Calculations on Tb2MgS4 (Fd-3m, cubic) with r2SCAN meta-GGA yield a ρ of 4.48 g/cm^3 and an energy relative to the most stable decomposition products of 20 meV per atom. When Tb2MgS4 (MnY2S4 type) is measured, the density is 5.15 g/cm³ (X-ray).

Calculations on Ga2RuO5 (R-3m) with r2SCAN meta-GGA yield a ρ of 5.84 g/cm^3, an energy relative to the most stable decomposition products of 219 meV per atom, an atomisation energy per atom of 4.81 eV/atom and an electronic DOS g(E_F) of 0.10 per eV per atom.

With r²SCAN+rVV10, we obtain for amorphous In49Zn26Sn25 oxide (remark: a learned potential made the glass) a mass density of 6.535 g/cm^3, a Young modulus of 105.980 GPa, a mean cation coordination number of 5.336, an avg. bond length of 2.094 Å and a formation energy E_f of -1.725 eV/atom.

With r2SCAN meta-GGA, we obtain for Ba2SrTeO6 (R-3, rhombohedral) a ρ of 6.12 g/cm^3, an energy relative to the most stable decomposition products of -45 meV per atom and an atomisation energy per atom of 5.08 eV/atom.